Computed values

Q: What does DFT (PBEsol) give for a zirconium-for-titanium substitution in Ti$_2$V$_2$GaS$_8$ (Imm2) (1 in 4)?
A: The unit-cell parameter a is 6.781 Å, the lattice parameter b is 6.977 Å, the length of lattice vector c is 9.767 Å, the ⟨d⟩ from the doped site to its 6 NNs is 2.533 Å and the relative change in mean atomic volume is 2.032 %.

Task: estimate the r2SCAN meta-GGA result for Sc2PAs (P63/mmc).
Answer: unit-cell parameter a 3.809 Å and length of lattice vector c 12.73 Å

Q: What does r2SCAN meta-GGA give for Cd substituting for Ga in Sc3GaCN (P-3m1) (1 in 6)?
A: The unit-cell parameter a is 3.253 Å and the ⟨d⟩ from the doped site to its 12 NNs is 3.202 Å.

Task: estimate the DFT (PBEsol) result for Co$_3$NiCu$_3$ (R3m).
Answer: unit-cell parameter a 2.463 Å and length of lattice vector c 43.09 Å

Q: What does r2SCAN meta-GGA give for NiZrP2 (P4/nmm)?
A: The unit-cell parameter a is 3.595 Å, the length of lattice vector c is 8.946 Å, the mass density is 6.085 g/cm³, the ⟨d$_{NN}$⟩ is 2.449 Å and the min. internuclear distance is 2.258 Å.

Task: estimate the r2SCAN meta-GGA result for Ag4Au5Zn (P2/m) (-0.5% uniaxial strain along [100]).
Answer: unit-cell parameter a 7.111 Å, lattice parameter b 2.904 Å, length of lattice vector c 8.481 Å, mass density 14.43 g/cm³, ⟨d$_{NN}$⟩ 2.799 Å and minimum distance from Ag to its nearest neighbors 2.844 Å

Q: What does revPBE give for α-Na2B4O7 (P-1)?
A: The unit-cell parameter a is 6.702 Å, the lattice parameter b is 8.906 Å, the length of lattice vector c is 10.855 Å, the α is 93.77 degrees, the unit-cell angle β is 93.97 degrees and the unit cell angle ∠(a, b) is 91.23 degrees.

Task: estimate the DFT (PBEsol) result for Ti6GaSn2 (P31m).
Answer: unit-cell parameter a 7.223 Å and length of lattice vector c 3.528 Å

Q: What does HSE06 hybrid DFT give for SrMgS2O8 (R-3) (+3% biaxial strain in the (0001) plane)?
A: The unit-cell parameter a is 4.952 Å, the length of lattice vector c is 21.02 Å, the mass density is 3.393 g/cm³, the ⟨d$_{NN}$⟩ is 1.644 Å, the minimum distance from O to its nearest neighbors is 1.474 Å and the maximum distance from O to its first-shell neighbors is 1.477 Å.

Q: What does r2SCAN meta-GGA give for HfTiVN$_3$ (P3m1) (-0.8% biaxial strain in the (0001) plane)?
A: The unit-cell parameter a is 3.042 Å, the length of lattice vector c is 7.386 Å, the mass density is 8.960 g/cm³, the ⟨d$_{NN}$⟩ is 2.126 Å, the minimum distance from Hf to its nearest neighbors is 2.186 Å and the maximum distance from Hf to its first-shell neighbors is 2.210 Å.

Task: estimate the r2SCAN meta-GGA result for Sr$_3$Ag$_2$Mg$_2$P$_4$ (P-3m1).
Answer: unit-cell parameter a 4.364 Å, length of lattice vector c 15.57 Å, mass density 4.208 g/cm³ and ⟨d$_{NN}$⟩ 2.743 Å

Task: estimate the r2SCAN+D3(BJ) result for tellurium disulfide (P-3m1) (-3% biaxial strain in the (0001) plane).
Answer: unit-cell parameter a 3.676 Å, length of lattice vector c 6.017 Å, mass density 4.522 g/cm³, ⟨d$_{NN}$⟩ 2.653 Å, minimum distance from Te to its nearest neighbors 2.653 Å and maximum distance from Te to its first-shell neighbors 2.653 Å